Au3SnSr4 (Pmm2, no. 25); r2SCAN; reflectance at 450 nm 38 %; reflectance at 550 nm 44 %; reflectance at 633 nm 49 %; reflectance at 650 nm 50 %
Co2NiGe (I4/mmm); r2SCAN; reflectance at 450 nm 57 %; reflectance at 550 nm 58 %; reflectance at 633 nm 60 %; reflectance at 650 nm 59 %